With r²SCAN shifted to the HSE06 gap, we obtain for CsLa(SeO$_3$)$_2$ (space group C2/c) an onset of direct absorption at 1 per μm of 5.60 eV, a calculated onset above band gap of 0.11 eV, an onset of direct absorption at 10 per μm of 5.67 eV, a direct absorption at 589 nm of 0.00 per μm and an efficiency of an ideal solar cell 0.5 μm thick by direct absorption of 0.0 %. Calculations on F on O's site in rutile TiO2 (space group P42/mnm) with DD-RSH-CAM (remark: further charges may be stable) yield a transition level above valence band (+1/0) of 3.14 eV. Calculations on TmMn$_2$ (space group P6$_3$/mmc) with r2SCAN yield a shear modulus of 45.9 GPa, a Young's modulus of 109 GPa, a Poisson ratio of 0.19, a density of 8.03 g/cm³, a hydrostatic bulk modulus of 58.3 GPa and a universal anisotropy index of 0.07. Calculations on the H–Mg complex (H$_{\mathrm{i}}$–Mg$_{\mathrm{Si}}$) in alpha-quartz silica (space group P3$_2$21) with r2SCAN (remark: the host may rearrange around Mg_Si–H_i(+2); the host may rearrange around Mg_Si–H_i(+1)) yield a transition level above valence band (+2/+1) of -0.32 eV. Calculations on SrCaMn4Ge4 (space group Cmmm) with r2SCAN yield a density of states within about 0.2 eV of the Fermi level of 0.345 states/eV per atom, a spin polarisation near the Fermi level of 27.67 % and a largest spin moment on one atom of 3.984 μB. Calculations on amorphous B50N30Si14H6 at 2.748 g/cm³ with r²SCAN+rVV10 (remark: a learned potential made the glass) yield a Young's modulus of 303.596 GPa, a mean coordination of 4.123, a mean bond length of 1.717 Å, a formation energy of -0.365 eV/atom and a pressure of 4.769 GPa. With HSE06, we obtain for the N interstitial (N$_{\mathrm{i}}$) in O-Hf glass (33.3 at.% Hf, balance O) (remark: this method missed its lab check; a learned potential made the glass) a standard deviation over sites of the vertical level above valence band (charge 0 to +1) of 0.59 eV, a standard deviation over sites of the vertical level above valence band (charge 0 to -1) of 0.32 eV, a standard deviation over sites of the vertical level above valence band (charge -1 to 0) of 0.31 eV, a standard deviation over sites of the vertical level above valence band (charge -2 to -1) of 0.35 eV, a standard deviation over sites of the vertical level above valence band (charge -2 to -3) of 0.29 eV and a standard deviation over sites of the vertical level above valence band (charge -3 to -2) of 0.28 eV. With r2SCAN, we obtain for LiCaGaN$_2$ (space group P2$_1$/c) a rms displacement along one axis at 298 K (Li) of 0.099 Å, a rms displacement along one axis at 298 K (Ca) of 0.074 Å, a rms displacement along one axis at 298 K (Ga) of 0.063 Å and a rms displacement along one axis at 298 K (N) of 0.070 Å. Calculations on C$_{13}$H$_{10}$ClN$_3$OS (space group P-1) with r²SCAN+rVV10 yield a mean electron effective mass of 10.00 electron masses. Calculations on Ca3Ag2Cu (space group Cmmm) with LDA yield a calculated band gap of 0.00 eV. With r2SCAN, we obtain for Cs2CaRuH6 (space group P-3m1) an energy above hull of 68 meV/atom, a cohesive energy of 2.78 eV/atom and a density of 3.32 g/cm³. With r2SCAN, we obtain for MgZnSnF$_6$ (space group P312) an energy above hull of 58 meV/atom, a cohesive energy of 4.19 eV/atom, a density of 4.32 g/cm³ and a formation energy with spin-orbit coupling of -2.881 eV/atom. Calculations on Nb$_2$CoPt$_9$ (space group P4/mmm) with r2SCAN yield a net spin moment (with spin-orbit coupling) of 0.38 μB per formula unit. Calculations on MgCdZn$_2$SeS$_3$ (space group Cm) with WC (remark: doubtful: it includes the strain energy of another functional's geometry) yield a formation energy of -0.87 eV per atom. With r²SCAN+rVV10 with HSE06 band edges, we obtain for a missing Li atom (v$_{\mathrm{Li}}$) in chalcopyrite lithium aluminum telluride (growth conditions most conducive to defect formation) (remark: further charges may be stable) a formation energy with Fermi level at valence band top (charge +2) of 1.57 eV, a formation energy with Fermi level at valence band top (charge +1) of 1.17 eV, a formation energy with Fermi level at valence band top (charge 0) of 0.83 eV and a formation energy with Fermi level at valence band top (charge -1) of 1.48 eV. With r2SCAN, we obtain for Sr$_3$Pt$_2$Ge$_4$ (space group C2/m) a permittivity at 633 nm (ε1) of -0.73 and a permittivity at 633 nm (ε2) of 12. Measurements on As2SSe2 (amorphous) at ambient pressure find a refractive index of 2.7 (at 1550 nm). Calculations on As2SSe2 (space group C2/m) (at 0.5 GPa) with r²SCAN+D4 yield a reflectance at 589 nm of 45.74 %, a refractive index at 589 nm of 4.533, an extinction coefficient at 589 nm of 1.675, a refractive index at 193 nm of 1.291 and an extinction coefficient at 193 nm of 2.057. Calculations on Zn$_2$InRuO$_6$ (space group C2/c) with HSE06 yield a calculated least direct gap of 2.42 eV. With WC, we obtain for MgInIBrCl (space group Pmmm) a volume of 29.4 Å³ per atom. Experimentally, Ca2Nb2O7 (phase not stated) has a band gap of 4.3 eV (powder). With GW (G0W0@r²SCAN), we obtain for pyrochlore calcium pyroniobate a calculated least direct gap of 3.62 eV, a quasiparticle weight at valence top of 0.75, a quasiparticle weight at conduction bottom of 0.78, a calculated band gap with spin-orbit coupling of 3.61 eV and a calculated least direct gap with spin-orbit coupling of 3.61 eV. Calculations on Mg$_2$Ga$_2$SeS$_4$ (space group P-3m1) with r²SCAN+rVV10 yield a mean phonon frequency (Mg) of 241 cm-1, a mean phonon frequency (Ga) of 177 cm-1, a mean phonon frequency (Se) of 141 cm-1 and a mean phonon frequency (S) of 254 cm-1. With HSE06, we obtain for the (11-23) surface plane of huntite-type lanthanum scandium borate (terminated by O over 2 O, O and La, from the bulk band edges) a surface ionization energy of 7.57 eV. With r2SCAN, we obtain for ScTi$_3$Ru$_4$ (space group Pmmm) an electrons per atom (filled shells, Sc 3d) of 1.9, a band centre from the Fermi level (filled shells, Sc 3d) of -2.24 eV, an electrons per atom (filled shells, Ti 3d) of 2.7, a band centre from the Fermi level (filled shells, Ti 3d) of -2.36 eV, an electrons per atom (filled shells, Ru 4d) of 7.4 and a band centre from the Fermi level (filled shells, Ru 4d) of -2.50 eV. Calculations on C$_8$H$_{10}$Br$_2$MnN$_4$O$_2$ (space group C2/c) with r²SCAN+rVV10 shifted to the HSE06 gap yield a refractive index at 589 nm (along b) of 1.81, a refractive index at 589 nm (nearly perpendicular to the ab plane) of 1.81 and a refractive index at 589 nm (at 6° from a) of 1.94. Calculations on C24H16FeN10Se2 (space group P-1) with r²SCAN+rVV10 yield an electron density of states mass of 3.9 m_e, an effective density of conduction states at 300 K of 1.9e+20 per cm³, a distance to the next conduction band of 0.26 eV, a hole mass of 7.3 m_e, a hole density of states mass of 9.7 m_e and an effective density of valence states at 300 K of 7.6e+20 per cm³. With HSE06+SOC, we obtain for HfNiSi (space group Pnma) a undoped conductivity over relaxation time (300 K) of 26 ×10¹⁸ per Ω m s, a undoped conductivity over relaxation time (600 K) of 29 ×10¹⁸ per Ω m s and a undoped conductivity over relaxation time (900 K) of 34 ×10¹⁸ per Ω m s. With DD-RSH-CAM, we obtain for a Li substitutional on Mg (Li$_{\mathrm{Mg}}$) in Mg$_2$InPN$_4$ (space group Pmn2$_1$) (remark: further charges may be stable) a transition level above valence band (+1/0) of 0.06 eV, a transition level below conduction band (+1/0) of 3.85 eV, a transition level above valence band (0/-1) of 1.38 eV and a transition level below conduction band (0/-1) of 2.53 eV. Calculations on Ba2AcNpO6 (space group P21/c) with r²SCAN shifted to the HSE06 gap yield an onset of direct absorption at 1 per μm of 4.17 eV, a calculated onset above band gap of 0.97 eV, an onset of direct absorption at 10 per μm of 5.64 eV, a direct absorption at 589 nm of 0.00 per μm and an efficiency of an ideal solar cell 0.5 μm thick by direct absorption of 0.3 %. With r²SCAN+rVV10, we obtain for C24H38N8O8 (space group P-1) an energy above hull of 127 meV/atom, a cohesive energy of 4.64 eV/atom and a density of 1.38 g/cm³. Calculations on AgCuAl$_4$ (space group C2/m) with HSE06 yield a calculated band gap of 0.00 eV. With r²SCAN+SOC, we obtain for valence-band holes in B2 silver fluoride (remark: The undoped crystal's own electrons and holes change the coefficient by 10 μV/K or more up to 10²¹ per cm³ at 300 K, up to 10²¹ at 600 K and up to 10²¹ at 900 K, and the second set's often at heavier doping and lower temperature too. Those values, of which some even have their sign reversed, hang on the overlap, and on giving electrons and holes the same relaxation time. r2SCAN can close a real gap. HSE06 gives these bands a gap of 1.18 eV) a highest power factor over relaxation time (300 K) of 19 ×10¹⁰ W/(m K² s), a highest power factor over relaxation time (600 K) of 29 ×10¹⁰ W/(m K² s) and a highest power factor over relaxation time (900 K) of 22 ×10¹⁰ W/(m K² s). With r²SCAN+rVV10, we obtain for C$_2$H$_{10}$Co$_2$F$_4$N$_2$O$_6$P$_2$ (space group C2/c) a mean Bader basin volume (N) of 12.0 Å³, a mean Bader basin volume (H) of 4.0 Å³, a mean Bader basin volume (Co) of 9.3 Å³, a mean Bader basin volume (C) of 8.1 Å³, a mean Bader basin volume (P) of 2.8 Å³ and a mean Bader basin volume (O) of 15.3 Å³.